Calculated properties

Task: estimate the RPBE result for LaNi2P2 in I4/mmm.
Answer: unit-cell volume (Z = 2) 159.3 Å³

Task: estimate the MACE-MPA-0 (machine-learned potential) result for rhombohedral RuCoSi<sub>4</sub> in R-3m.
Answer: unit cell volume (hexagonal axes) 252.8 Å³ and number of formula units Z 3

Q: What does rMS-RPBEl give for tetragonal Y<sub>6</sub>In<sub>3</sub>O<sub>2</sub> in I4/mmm?
A: The volume of the unit cell is 548.0 Å³ and the number of atoms in the cell is 22.

Q: What does PBE give for WO3 in Pm-3m?
A: The unit cell volume is 56.07 Å³, the number of formula units Z is 1 and the volume per atom is 14.02 Å³.

Q: What does r2SCAN give for monoclinic Sc<sub>5</sub>GeS<sub>5</sub> in C2/m?
A: The volume of the unit cell is 436.7 Å³ and the number of formula units Z is 2.

Q: What does SevenNet-0 (machine-learned potential) give for orthorhombic V<sub>3</sub>Cr<sub>4</sub>W<sub>5</sub> in Imm2?
A: The cell volume V is 336.5 Å³ and the number of atoms in the cell is 24.

Task: estimate the rVV10 result for triclinic CH<sub>2</sub>N<sub>4</sub> in P1.
Answer: unit cell volume (7 atoms) 71.78 Å³

Task: estimate the rigid-ion Morse (force field) result for magnesiochromite (magnesium chromite) (remark: not the ground state).
Answer: volume of the unit cell (Z = 8) 591.0 Å³

Q: What does PET-OMAD-S (machine-learned potential) give for trigonal W<sub>2</sub>Mo in P-3m1?
A: The unit cell volume (3 atoms) is 46.77 Å³ and the volume per atom is 15.59 Å³.

Q: What does r2SCAN give for tetragonal NbPd<sub>3</sub>Zn<sub>2</sub> in P4/mmm?
A: The unit cell volume (6 atoms) is 88.09 Å³.

Task: estimate the PBEsol result for trigonal Co<sub>2</sub>Al<sub>3</sub> in P-3m1.
Answer: conventional cell volume 66.54 Å³, number of formula units Z 1 and volume per atom 13.31 Å³

Task: estimate the r²SCAN+rVV10 result for triclinic W2CuYO8 in P-1, #2.
Answer: unit cell volume 151.6 Å³ and number of formula units Z 1

Task: estimate the r2SCAN result for tetragonal CuReO<sub>4</sub> (copper(I) perrhenate) in I-4.
Answer: volume of the conventional unit cell 272.4 Å³ and number of atoms in the cell 12

Task: estimate the rSCAN result for fluorite-type PtGa<sub>2</sub> in Fm-3m.
Answer: unit cell volume 208.3 Å³ and number of atoms in the cell 12

Task: estimate the r2SCAN result for orthorhombic MoNi<sub>2</sub> in Cmcm.
Answer: volume of the unit cell 144.1 Å³, number of formula units Z 4 and volume per atom 12.01 Å³

Task: estimate the r2SCAN result for wurtzite BAs in P63mc.
Answer: cell volume V 54.78 Å³ and number of atoms in the cell 4

Q: What does PBEsol give for cubic GaV<sub>4</sub>S<sub>8</sub> in F-43m?
A: The unit cell volume (52 atoms) is 859.0 Å³.

Task: estimate the r²SCAN+U result for rhombohedral CaZn<sub>7</sub>Ni<sub>8</sub>O<sub>16</sub> in R-3m.
Answer: cell volume V (hexagonal axes, 96 atoms) 927.4 Å³

Q: What does PET-OMat-S (machine-learned potential) give for tetragonal MnCo<sub>7</sub> in I4/mmm?
A: The cell volume is 179.8 Å³ and the number of atoms in the cell is 16.

Q: What does MACE-MPA-0 (machine-learned potential) give for rhombohedral Cd<sub>3</sub>Sn<sub>2</sub>SSe<sub>4</sub> in R3m?
A: The volume of the conventional unit cell (hexagonal axes) is 960.2 Å³ and the number of atoms in the cell is 30.

Task: estimate the r²SCAN+U result for orthorhombic MgFe<sub>2</sub>O<sub>4</sub> (magnesium ferrite) in Cmcm.
Answer: volume of the conventional unit cell 273.3 Å³ and number of atoms in the cell 28

Task: estimate the PBEsol result for cubic TaAg in Pm-3m.
Answer: cell volume 34.47 Å³ and number of atoms in the cell 2

Task: estimate the PBEsol result for Li2PdH4 in I4/mmm.
Answer: unit cell volume (Z = 2) 126.5 Å³ and volume per atom 9.033 Å³

Task: estimate the PET-OMat-S (machine-learned potential) result for orthorhombic Pt<sub>2</sub>CoPdNi<sub>12</sub> in Fmm2.
Answer: unit cell volume (64 atoms) 754.4 Å³ and volume per atom 11.79 Å³